r²SCAN+rVV10 predicts that a (0001)-oriented surface of HgSb2 [P-3m1] has an E_vac − EF of 4.20 eV.
HSE06 predicts that Li2Mn3I8 [R-3m] has a calculated Eg^dir of 3.49 eV and a calculated Eg (with SOC) of 3.18 eV.
HSE06 predicts that BaMgMnTe3 [Cmcm] has a high-frequency dielectric constant of 6.95, a real part of the refractive index of 2.64, a birefringence of 0.125, a normal-incidence reflectance below the band gap of 0.202 and an electronic polarizability αe of 29.4 Å³ per formula unit.
r2SCAN gives Ti3AlN [C2/m] an unscreened Drude plasma energy of 2.01 eV, a smallest principal value of unscreened ħω_p of 1.75 eV, a lowest plasmon energy ħω_pl of 15.41 eV, a solar absorptivity of the opaque material of 44 %, a visible light transmission (VLT) through a 10 nm film of 24 % and a width of the hyperbolic region of 0.00 eV.
r2SCAN gives alpha-BaCu2Se2 a total (electronic + ionic) dielectric constant of 16.7.
r²SCAN+rVV10 gives Ba3Pd2Bi3 [Cmcm] an average Bader volume of Ba of 29.0 Å3, an average Bader volume of Pd of 26.6 Å3 and an average Bader volume of Bi of 36.9 Å3.
r2SCAN predicts that MnNp2N3 [Immm] has a real permittivity ε′ at 633 nm of 5.1 and an imaginary part of the dielectric function at 633 nm of 10.
r2SCAN gives Ga2SiS [I-42d] (remark: signs depend on the cell's orientation) a r63^el of 2.88 pm/V and a r41^el of 2.66 pm/V.
r2SCAN predicts that Y3Zn4Sn4 [Immm] has a reflectivity at 450 nm of 52 %, a reflectivity at 550 nm of 50 %, a reflectivity at 633 nm of 53 % and a reflectivity at 650 nm of 54 %.
r²SCAN+rVV10 predicts that a (110)-oriented surface of GeSiS3 [P21/c] (outermost layer Ge, subsurface 2 S) has a shift of the outer Ge atoms toward the vacuum, relative to the slab midplane of 0.07 Å.
r2SCAN gives Hf4Mn3Co [P2/m] an E_form of -0.10 eV per atom.
r2SCAN gives MgHfCoRh [F-43m] an unscreened Drude plasma energy of 4.02 eV, a lowest plasmon energy ħω_pl of 14.74 eV, a solar absorptivity of the opaque material of 46 %, a visible light transmission (VLT) through a 10 nm film of 27 % and a mean interband ε″ (800–2500 nm) of 26.
r2SCAN gives Ca5Pt2Ge [I4/mcm] a ρλ figure of merit along the worst transport axis of 41.9 ×10⁻¹⁶ Ω m².
PBEsol predicts that BaAuSn [P63/mmc] has a lowest optical phonon frequency at Γ (imaginary shown as negative) of 38.32 1/cm.
HSE06 gives Y(SeO3)Br [Pnma] a calculated energy band gap of 5.51 eV.
r2SCAN predicts that Ca3GeS4 [Pmm2] (remark: signs depend on the cell's orientation) has an ionic contribution to the electro-optic coefficient r51 of 136 pm/V, an ionic contribution to the electro-optic coefficient r33 of 5.90 pm/V, an ionic contribution to the electro-optic coefficient r13 of -0.41 pm/V, an ionic contribution to the electro-optic coefficient r42 of 3.12 pm/V and an ionic contribution to the electro-optic coefficient r23 of 0.03 pm/V.
HSE06 gives Zn vacancy in MgZnSe2 [Cm] (site 2a at 0.75 0 0.25) (remark: further charges may be stable) a (2+/0) transition level above the valence band of 0.64 eV, a (2+/0) transition level below the conduction band of 2.36 eV, a (0/−) acceptor level above the valence band of 0.97 eV, a (0/−) acceptor level below the conduction band of 2.03 eV, a (−/2−) double acceptor level above the valence band of 1.19 eV and a (−/2−) double acceptor level below the conduction band of 1.81 eV.
r2SCAN gives Ti3WMo2B4 [Amm2] a Ti 3d PDOS at EF (states/eV/Ti atom) of 0.53, a W 5d PDOS at EF (states/eV/W atom) of 0.37, a Mo 4d PDOS at EF (states/eV/Mo atom) of 0.39 and a B 2p PDOS at EF (states/eV/B atom) of 0.091.
r2SCAN gives SrNiRhSn2 [P4/nmm] a number of electrons in occupied 5p states per Sn atom of 3.0 and an occupied Sn 5p band center relative to the Fermi level of -2.89 eV.
r2SCAN predicts that a (101)-oriented surface of ordered Ge0.25Si0.75 [P-4m2] (outermost layer GeSi, subsurface 2 Si, from the bulk band edges) has a surface electron affinity χ of 4.65 eV.
PBEsol predicts that Li4SrSb2 [R-3m] has an E_form of -0.79 eV per atom.
SCAN+rVV10 gives VAl [P21/m] (in the NbAl lattice) a calculated energy band gap of 0.00 eV.
rigid-ion Morse (force field) gives tetragonal calcium titanium trioxide [I4/mcm] (ε_[110] = +0.75%, uniaxial) (remark: without LO-TO splitting) a highest-frequency Γ mode without LO–TO splitting of 896 1/cm.
r2SCAN predicts that CaY5Al3 [P63/mcm] has a number of electrons in occupied 4d states per Y atom of 2.1, an occupied Y 4d band center relative to the Fermi level of -1.41 eV, a number of electrons in occupied 3p states per Al atom of 2.6 and an occupied Al 3p band center relative to the Fermi level of -1.53 eV.